Simulation summary

Tl2Pd5Se6 (P42/mnm), temperature: 300
functional: Boltzmann equation in PET-MAD, on a structure that the potential relaxed and DFT didn't
remark: without scattering by electrons; metallic, and in good metals electrons carry most of the heat; the lattice part leaves out scattering by electrons, so may be too high
lattice thermal conductivity along the b axis at 300 K from the Boltzmann transport equation with a machine-learning potential: 1.06 W/m·K
lattice thermal conductivity κ_L in the c direction at 300 K from the phonon BTE with a machine learning interatomic potential: 1.05 W/m·K